Calculations on Ag3CuS2 in I41/a with PBEsol yield a unit cell volume of 868.0 Å³ and a number of formula units Z of 8.
With HSE06, we obtain for tetragonal Cd2GaLiO4 in I-42m a unit cell volume of 217.5 Å³, a number of formula units Z of 2 and a volume per atom of 13.59 Å³.
With PET-OMat-S (machine-learned potential), we obtain for orthorhombic Co4NiPd in Amm2 a unit cell volume of 140.0 Å³ and a number of atoms in the cell of 12.
With r2SCAN, we obtain for trigonal Ag2Au7 in P-31m a unit cell volume of 157.1 Å³ and a number of formula units Z of 1.
Calculations on cubic CaLaRh2 in Fm-3m with mBEEF yield a unit cell volume (16 atoms) of 339.6 Å³ and a volume per atom of 21.22 Å³.
Calculations on CaCl2-type calcium dibromide in Pnnm with r2SCAN+D3 yield a unit cell volume (6 atoms) of 193.1 Å³ and a volume per atom of 32.19 Å³.
With r2SCAN, we obtain for rhombohedral ordered Ge2.5Si2.5C2 in R3m a unit cell volume (hexagonal axes) of 642.2 Å³, a number of atoms in the cell of 42 and a volume per atom of 15.29 Å³.
Calculations on Sc2AlBP4 in Pm with PBE yield a unit cell volume of 156.8 Å³ and a number of atoms in the cell of 8.
Calculations on tetragonal Au2Ir in I4/mmm with PET-OMat-S (machine-learned potential) yield a unit cell volume of 100.1 Å³, a number of atoms in the cell of 6 and a volume per atom of 16.69 Å³.
Calculations on cubic perovskite rubidium tantalate with r2SCAN yield a unit cell volume (5 atoms) of 65.86 Å³.
With PET-OMAD-S (machine-learned potential), we obtain for tetragonal AuLiPb8Rh2 in P422 a unit cell volume of 274.6 Å³ and a number of atoms in the cell of 12.
Calculations on Au3Cu in P63/mmc with MACE-MPA-0 (machine-learned potential) yield a unit cell volume (Z = 2) of 134.0 Å³ and a volume per atom of 16.76 Å³.
Calculations on ZrSn3Se8 in P2/m with r2SCAN+D3(BJ) yield a unit cell volume of 316.6 Å³ and a number of atoms in the cell of 12.
Calculations on cubic dimagnesium nickel tetrahydride (Mg2NiH4) in P2_13 with r2SCAN+rVV10 yield a unit cell volume (Z = 4) of 265.2 Å³.
With PBEsol, we obtain for spinel magnesium thioaluminate a unit cell volume (56 atoms) of 1046 Å³.
Calculations on InGa2Te2Se in Cm with rVV10 yield a unit cell volume of 757.5 Å³, a number of formula units Z of 4 and a volume per atom of 31.56 Å³.